Calculations on NpSi₃ (neptunium silicide) (Pm-3m, No. 221) with DFT (r2SCAN) yield a unit-cell volume (4 atoms) of 64.72 Å³.
With DFT (LDA), we obtain for HfVNb₂N₄ (hafnium vanadium niobium nitride) (P2/m, No. 10) a cell volume V (Z = 1) of 80.63 Å³ and a volume per atom of 10.08 Å³.
Calculations on Ge3 Si1 (C2/m, No. 12) with PET-MAD-S 1.6 (machine-learned potential) yield a volume of the unit cell of 354.5 Å³ and a number of formula units Z of 4.
With r²SCAN+rVV10, we obtain for TlTmIn₂Cl₆ (thallium thulium indium chloride) (R-3, No. 148) a unit cell volume (hexagonal axes) of 925.8 Å³ and a number of atoms in the cell of 30.
With r²SCAN+U, we obtain for K2CuNiO4 (Fdd2) a unit cell volume of 1254 Å³, a number of atoms in the cell of 64 and a volume per atom of 19.59 Å³.
With DFT (r2SCAN), we obtain for the Ti-W compound TiW₃ (Immm, No. 71) a volume of the unit cell (8 atoms) of 126.7 Å³.
With DFT (r2SCAN), we obtain for H1 O5 Th2 Y1 (P3m1, No. 156) a unit cell volume (Z = 1) of 125.9 Å³.
Calculations on the La-Pd-Bi compound La₅PdBi₂ (Pnma, No. 62) with r²SCAN+rVV10 yield a volume of the conventional unit cell of 1033 Å³ and a number of atoms in the cell of 32.
Calculations on tungsten disilicide (P6/mmm, No. 191) with PET-OMat-S (machine-learned potential) yield a cell volume (3 atoms) of 42.28 Å³ and a volume per atom of 14.09 Å³.
With r²SCAN+rVV10, we obtain for AgInSnSe₄ (silver indium tin selenide) (I-4, No. 82) a unit cell volume of 389.2 Å³ and a number of atoms in the cell of 14.
With PET-MAD-S 1.6 (machine-learned potential), we obtain for B1 F4 In1 S1 (F-43m, No. 216) a volume of the conventional unit cell (28 atoms) of 353.6 Å³.
Calculations on the Ti-Ru-Mg compound Ti₃Ru₂Mg₃ (P-62m, No. 189) with DFT (r2SCAN) yield a cell volume of 138.3 Å³ and a number of formula units Z of 1.
Calculations on Ba₂TiNbO₆ (barium titanium niobium oxide) (Fm-3m, No. 225) with DFT (LDA) yield a unit cell volume of 513.4 Å³ and a number of atoms in the cell of 40.
With vdW-DF3-opt2, we obtain for HfPd5Al4 (P4/mmm) a conventional cell volume of 149.4 Å³ and a number of formula units Z of 1.
With DFT (r2SCAN), we obtain for KPd₂P₂ (potassium palladium phosphide) (C2/m, No. 12) a unit-cell volume (10 atoms) of 224.7 Å³ and a volume per atom of 22.47 Å³.
With SevenNet-0 (machine-learned potential), we obtain for mu-Ta₇Co₆ a cell volume (hexagonal axes) of 562.9 Å³ and a number of atoms in the cell of 39.